crystal & space group & system & functional & result \\
\hline
CuScTeSe & P2$_1$/m, monoclinic & temperature: 300 & self-consistent phonons (a learned potential corrected by r²SCAN, on DFT's structure as the potential relaxed it when warm) & vibrational free energy at 300 K by SCPH in a potential corrected to r2SCAN -35.2 meV per atom; vibrational entropy at 300 K by SCPH in a potential corrected to r2SCAN 149.6 J/(mol K); temperature from which it is stable by SCPH in a potential corrected to r2SCAN 0.0 K; anharmonicity σ, without zero-point motion, at 300 K by SCPH in a potential corrected to r2SCAN 0.27 \\
KSbF$_6$ & Ia-3, cubic & temperature: 300 & self-consistent phonons (a learned potential corrected by r²SCAN, on DFT's structure as the potential relaxed it when warm) & vibrational free energy at 300 K by SCPH in a potential corrected to r2SCAN 2.2 meV per atom; vibrational entropy at 300 K by SCPH in a potential corrected to r2SCAN 231.2 J/(mol K); anharmonicity σ, without zero-point motion, at 300 K by SCPH in a potential corrected to r2SCAN 0.32 \\
GaAlTeO$_6$ & P4$_2$nm, tetragonal & temperature: 300 & self-consistent phonons (a learned potential corrected by r²SCAN, on DFT's structure as the potential relaxed it when warm) & vibrational free energy at 300 K by SCPH in a potential corrected to r2SCAN 65.3 meV per atom; vibrational entropy at 300 K by SCPH in a potential corrected to r2SCAN 125.1 J/(mol K); temperature from which it is stable by SCPH in a potential corrected to r2SCAN 0.0 K \\
BeCN$_2$ & Cmc2$_1$, orthorhombic & temperature: 300 & self-consistent phonons (a learned potential corrected by r²SCAN, on DFT's structure as the potential relaxed it when warm) & vibrational free energy at 300 K by SCPH in a potential corrected to r2SCAN 135.4 meV per atom; vibrational entropy at 300 K by SCPH in a potential corrected to r2SCAN 26.0 J/(mol K); temperature from which it is stable by SCPH in a potential corrected to r2SCAN 0.0 K; anharmonicity σ, without zero-point motion, at 300 K by SCPH in a potential corrected to r2SCAN 0.15 \\
BeAl$_2$SnAs$_4$ & I-4, tetragonal & temperature: 300 & self-consistent phonons (a learned potential corrected by r²SCAN, on DFT's structure as the potential relaxed it when warm) & vibrational free energy at 300 K by SCPH in a potential corrected to r2SCAN 1.2 meV per atom; vibrational entropy at 300 K by SCPH in a potential corrected to r2SCAN 222.4 J/(mol K); temperature from which it is stable by SCPH in a potential corrected to r2SCAN 0.0 K \\